Calculated properties

With r2SCAN, we obtain for MgSc3Zr2N6 (space group C2/m) a modulus of rigidity (G) of 165 GPa, a Young's modulus (Y) of 396 GPa, a Poisson ratio (ν) of 0.20, a volumetric mass density of 5.13 g/cc, a bulk modulus (K) of 219 GPa and a universal anisotropy index A^U of 0.02.
With r2SCAN, we obtain for Ti2Cu4GaAl (space group P4/mmm) a (ρλ)_max (worst transport axis) of 12.9 ×10⁻¹⁶ Ω m².